{"formula": "YGa2", "sg": "Fd-3m", "xc": "r2SCAN meta-GGA", "volume of the unit cell [Å³]": 464.9, "number of atoms in the cell": 24}
{"formula": "Hf1 O6 Pb2 Sn1", "sg": "R3", "xc": "MACE-MPA-0 (machine-learned potential)", "remark": "doubtful: it relaxed to a cell whose proportions differ from the given one's by over 8%", "volume of the unit cell (hexagonal axes) [Å³]": 581.5, "number of formula units Z": 3}
{"formula": "C6 Ta2 V1 W3", "sg": "Cm", "xc": "r2SCAN meta-GGA", "volume of the unit cell [Å³]": 254.4, "number of atoms in the cell": 24}
{"formula": "BaV(BO3)2", "sg": "R-3", "xc": "r2SCAN+U", "volume of the unit cell (hexagonal axes, 30 atoms) [Å³]": 354.3, "volume per atom [Å³]": 11.81}
{"formula": "Ge1 Nb1 Ni1", "sg": "Pnma", "xc": "r2SCAN meta-GGA", "volume of the unit cell [Å³]": 169.6, "number of formula units Z": 4, "volume per atom [Å³]": 14.13}
{"formula": "Al3 Ni1", "sg": "P-6m2", "xc": "DFT (PBEsol)", "volume of the unit cell (Z = 1) [Å³]": 56.74}
{"formula": "Ga2 Ge1 Na2 S6", "sg": "Fdd2", "xc": "vdW-DF2", "volume of the unit cell (Z = 8) [Å³]": 2237}
{"formula": "Cr1 Hf2 In1", "sg": "Cmmm", "xc": "r2SCAN+rVV10", "volume of the unit cell (8 atoms) [Å³]": 150.0}
{"formula": "Cr2 O12 Te1 W1", "sg": "P4", "xc": "PET-MAD-S 1.6 (machine-learned potential)", "volume of the unit cell [Å³]": 195.1, "number of atoms in the cell": 16}
{"formula": "alpha-Al", "xc": "DFT-LDA", "volume of the unit cell (4 atoms) [Å³]": 63.34, "volume per atom [Å³]": 15.83}
{"formula": "Cd2 Pb2 S1 Se3", "sg": "Cm", "xc": "PET-MAD-S 1.6+D3(BJ) (machine-learned potential)", "volume of the unit cell [Å³]": 397.8, "number of atoms in the cell": 16}
{"formula": "Hf1 Pt1 S1 Se3", "sg": "Cm", "xc": "r2SCAN+D3(BJ)", "volume of the unit cell (Z = 2) [Å³]": 270.1, "volume per atom [Å³]": 22.51}